Computed values

According to r²SCAN+rVV10, Ir(111) on BaO-ended BaZrO3(001) (cubic perovskite structure) has an interface spacing of 2.62 Å.
At the r²SCAN+rVV10 level, the YOF(0001)/Co(0001) interface shows an interface spacing of 2.32 Å.
At the r²SCAN+rVV10 level, CuZn(110) on LiNbO3(11−20) (lithium niobate structure) shows an interface spacing of 1.76 Å.
According to r²SCAN+rVV10, the LaScO3(001)/W(110) interface has an interface spacing of 1.46 Å.
At the r²SCAN+rVV10 level, the β-gallia-type Ga2O3(100)/Mo(110) interface shows an interface spacing of 1.43 Å.
According to r²SCAN+rVV10, the La2SiO5(−101)/Co(0001) interface has an interface spacing of 1.76 Å.
According to r²SCAN+rVV10, the Ti-terminated CaTiO3(010)/Co(0001) interface has an interface spacing of 1.51 Å.
According to r²SCAN+rVV10, the MgSiN2(100)/Pt3Sn(111) interface has an interface spacing of 2.25 Å.